First-principles data

In$_{2}$Te$_{3}$Se$_{2}$ [C2/m, monoclinic] was studied in r2SCAN+rVV10, where its conventional cell volume equals 435.8 Å³ and its number of atoms in the cell equals 14.
Within GGA-PBEsol, Mg$_{2}$Sb$_{3}$AsO$_{12}$ [Cmm2, orthorhombic] is found to have a unit-cell volume (36 atoms) of 391.0 Å³.